DFT results

ScCl2F [Immm] by r2SCAN+rVV10 -> unit cell volume 172.2 Å³, number of atoms in the cell 8
monoclinic Ge6S2Te3Se [Cm, no. 8] by r²SCAN (remark: doubtful: it relaxed to a cell whose proportions differ from the given one's by over 8%) -> conventional cell volume 609.6 Å³, number of formula units Z 2
monoclinic indium pyrosilicate [P21/m, no. 11] by PET-OMat-S (machine-learned potential) -> volume of the conventional unit cell (Z = 2) 270.0 Å³, volume per atom 12.27 Å³
LaAuGe2 [R-3m] by r²SCAN -> volume of the conventional unit cell (hexagonal axes) 263.8 Å³, number of atoms in the cell 12, volume per atom 21.98 Å³
tetragonal Na2AgAsS4 [I-4, no. 82] by MACE-MPA-0 (machine-learned potential) -> unit cell volume (16 atoms) 376.6 Å³
LiYbSn [P-6m2] by MACE-MPA-0 (machine-learned potential) -> unit cell volume (9 atoms) 221.5 Å³
Zr6Fe2Ag [Immm] by r²SCAN -> unit cell volume (36 atoms) 720.0 Å³
tetragonal Pd5ZnP [P4/mmm, no. 123] by r2SCAN+D3(BJ)-ATM -> unit cell volume 102.1 Å³, number of formula units Z 1